DFT results

tetragonal Al2AgNaTe4 in No. 82 / r²SCAN+rVV10 / mean electron mass 0.19 electron masses
triclinic C20H14SSe in No. 2 / r²SCAN+rVV10 / theoretical least direct gap 3.72 eV
parakeldyshite (ZrNa2Si2O7), at T = 300 K / r²SCAN / frequency below which heat is carried in 100 nm grains (50%) 77 cm-1 / frequency below which heat is carried in 100 nm grains (90%) 434 cm-1
monoclinic RuLaP2 in No. 11 / r²SCAN / mean Bader charge (La) 1.63 e / mean Bader charge (Ru) -0.21 e / mean Bader charge (P) -0.71 e